According to r²SCAN, InTaF6 in Fm-3m has a volume of the unit cell of 822.4 Å³, a number of atoms in the cell of 32 and a volume per atom of 25.70 Å³.
At the HSE level, BeGeAsP in I2_12_12_1, orthorhombic shows a cell volume of 296.3 Å³ and a number of formula units Z of 4.
At the GGA-PBEsol level, cobalt monogermanide in Pnma, orthorhombic shows a unit cell volume of 101.4 Å³ and a number of atoms in the cell of 8.
According to LAK, Ba2PdH4 in I4/mmm, tetragonal has a volume of the unit cell (Z = 2) of 264.2 Å³ and a volume per atom of 18.87 Å³.
At the SevenNet-l3i5 (machine-learned potential) level, Au6GaAlCl12 in R-3m, rhombohedral (remark: doubtful: it relaxed to a cell whose proportions differ from the given one's by over 8%) shows a unit-cell volume (hexagonal axes, 60 atoms) of 1634 Å³.
At the r²SCAN level, Ca3CrO6 in R3 shows a cell volume (hexagonal axes, 30 atoms) of 376.9 Å³.
At the r²SCAN level, K16Na16SiO3(TeO3)15 in P3 shows a cell volume of 1735 Å³, a number of formula units Z of 1 and a volume per atom of 18.07 Å³.
At the r²SCAN level, AgAl15O24 in R3, rhombohedral shows a volume of the unit cell (hexagonal axes, Z = 3) of 1049 Å³.
At the r2SCANh level, LiAgNiF6 in P42nm shows a unit cell volume (18 atoms) of 205.9 Å³.
According to r²SCAN, Pb3SnS4 in C2/m has a unit cell volume of 418.2 Å³, a number of formula units Z of 2 and a volume per atom of 26.14 Å³.
According to GGA-PBE, HfGeSi2O8 in P3m1 has a volume of the unit cell (12 atoms) of 259.0 Å³.
According to SevenNet-0 (machine-learned potential), AlB2-type hafnium diboride in P6/mmm, hexagonal has a unit cell volume (3 atoms) of 29.89 Å³.
At the HSE level, Mg8Pt4Pd2LiZn in P2/m, monoclinic shows a cell volume of 256.0 Å³ and a number of formula units Z of 1.
At the PET-OMAD-S (machine-learned potential) level, luzonite-type InGa3P4 in P-43m shows a unit cell volume (8 atoms) of 171.0 Å³.
At the WC level, InAlPAs in Pmm2 shows a volume of the conventional unit cell of 95.91 Å³ and a number of formula units Z of 1.
At the GGA-PBE level, NaLi2BN2 in P4_2/mnm, tetragonal shows a unit cell volume of 132.0 Å³ and a number of formula units Z of 2.
According to HSE, RbCl2 in C2/m has a volume of the conventional unit cell (Z = 4) of 452.7 Å³.
At the GGA-PBE level, rock salt vanadium monocarbide in Fm-3m, cubic shows a cell volume V (8 atoms) of 71.88 Å³.
At the TPSS level, hexagonal titanium diboride shows a cell volume V of 25.39 Å³ and a number of formula units Z of 1.
At the r²SCAN level, zinc blende lithium chloride shows a unit-cell volume (Z = 4) of 163.5 Å³.
At the r2SCAN+U level, Na2Ni3O6 in C2/m, monoclinic shows a unit cell volume of 227.9 Å³ and a number of atoms in the cell of 22.
According to SevenNet-0 (machine-learned potential), Mg2Ge2P3As in Pm has a unit cell volume (16 atoms) of 376.9 Å³.
According to HISS, Zr3SiP in Cmcm, orthorhombic has a cell volume V of 390.1 Å³ and a number of atoms in the cell of 20.
At the r²SCAN level, PtTi6N4 in Cmcm, orthorhombic shows a conventional cell volume of 501.6 Å³ and a number of formula units Z of 4.
At the Stillinger-Weber (force field) level, CdHg4S5 in R3m, rhombohedral shows a unit cell volume (hexagonal axes) of 752.0 Å³ and a number of formula units Z of 3.
According to GGA-PBEsol, Y2AlSi in Amm2 has a volume of the conventional unit cell (Z = 2) of 182.1 Å³.
According to rev-vdW-DF2, Ti2HgH2 in I4/mmm, tetragonal has a unit cell volume of 115.5 Å³ and a number of formula units Z of 2.
At the GGA-PBEsol level, Cd3HgS3Se in Pm, monoclinic shows a cell volume of 206.5 Å³ and a number of formula units Z of 1.
According to EAM (force field), Al2Cu in C2/m (remark: doubtful: it relaxed to a cell whose proportions differ from the given one's by over 8%) has a cell volume V of 182.1 Å³ and a number of atoms in the cell of 12.
At the PET-MAD-S 1.6 (machine-learned potential) level, Hg4SSe2Te in P2/m shows a cell volume V (8 atoms) of 195.4 Å³.
According to GGA-PBE, HgB2TiO6 in R-3, rhombohedral has a unit cell volume (hexagonal axes, 30 atoms) of 326.6 Å³.
According to r²SCAN, NdCoZn4 in P-6m2, hexagonal has a unit-cell volume (Z = 1) of 99.54 Å³ and a volume per atom of 16.59 Å³.